V2NiRh (Cmcm); r2SCAN meta-GGA; unit-cell volume 202.4 Å³; number of atoms in the cell 16